Computed values

compound & space group & method & minority-spin electron-phonon coupling constant λ & minority-spin transport electron-phonon coupling constant \\
\hline
Rh2FeAl & Fm-3m & DFT (PBEsol) & 0.96 & 1.02 \\